{"formula": "Au2Bi2Ca3", "sg": "Immm", "case": "neutral Bi vacancy, Bi-rich chemical potentials", "xc": "r²SCAN+rVV10", "defect formation enthalpy ΔHf [eV]": 0.88}
{"formula": "Br6CsSbSn (11-20) surface", "sg": "P312", "case": "film 11.2 angstroms in thickness", "xc": "HSE06", "CBM depth below vacuum [eV]": 3.77}